{"formula": "C4H8Cl2NpO3 (001) surface", "sg": "C2/c, no. 15", "case": "top layer HCl, then H, from the bulk band edges", "xc": "r²SCAN+rVV10", "surface ionisation energy [eV]": 7.35}
{"formula": "Ge5Te4S", "sg": "Imm2", "case": "(010) surface, ending in Ge over Te, from the bulk band edges", "xc": "r²SCAN+rVV10", "surface ionisation energy [eV]": 4.35}
{"formula": "Gd3CuSiS7 (10-10) surface", "sg": "P63, no. 173", "case": "top layer S, then S and Gd, from the bulk band edges", "xc": "r2SCAN", "surface ionisation energy [eV]": 5.77}
{"formula": "Ba5CaTe6 (131) surface", "sg": "C2/m, no. 12", "case": "top layer Te, then Ba5CaTe4, from the bulk band edges", "xc": "HSE06", "surface ionisation energy [eV]": 4.75}
{"formula": "zirconium(IV) sulfide", "case": "Se_S center in a sheet, 3.12% Se", "xc": "r2SCAN", "ionisation energy [eV]": 6.78}
{"formula": "Mg4MnGe3O12 (0001) surface", "sg": "R-3, no. 148", "xc": "r²SCAN+U", "surface ionisation energy [eV]": 5.78}
{"formula": "orthorhombic perovskite yttrium orthoscandate (100) surface", "case": "top layer 2 O, then YO, from the bulk band edges", "xc": "r2SCAN", "surface ionisation energy [eV]": 6.40}
{"formula": "La4O4Se3 (010) surface", "sg": "Amm2, no. 38", "case": "top layer Se (out of La4O4Se3), then La4O4Se (out of La4O4Se3) and La4O4Se3, from the bulk band edges", "xc": "HSE06", "surface ionisation energy [eV]": 5.26}